At the r²SCAN level, BaIrSn₂Ge in I4mm, No. 107 shows a Vzz(Ba) of 3.34 ×10²¹ V/m², a Ba-site field-gradient asymmetry parameter of 0.00, a magnitude of e²qQ/h at the Ba site of 19.1 MHz, a highest zero-field quadrupole resonance frequency of the Ba nuclei of 9.53 MHz, a Vzz(Sn) of 30.0 ×10²¹ V/m² and a Sn-site field-gradient asymmetry parameter of 0.12.
According to r²SCAN, Y6SiS5 in C2/m has a Vzz(Si) of 0.08 ×10²¹ V/m² and a Si-site field-gradient asymmetry parameter of 0.49.